First-principles data

r²SCAN shifted to the HSE06 gap run on Na2LiMnH6 (Fm-3m, cubic) finished: refractive index n (λ → ∞) = 1.80, high-frequency dielectric constant = 3.25, RI at 589 nm = 1.84, Abbe's number = 28, absorption threshold for vertical transitions at α = 1 μm⁻¹ = 3.65 eV, calculated E_onset − Eg = 0.91 eV
r²SCAN+rVV10 shifted to the HSE06 gap run on Sr2SnBiAs (P2_1/m, monoclinic) finished: refractive index n (λ → ∞) = 3.45, high-frequency dielectric constant = 11.9, RI at 589 nm = 4.35, long-wavelength birefringence = 0.721, optical anisotropy Δn (589 nm) = 1.183, absorption threshold for vertical transitions at α = 1 μm⁻¹ = 0.93 eV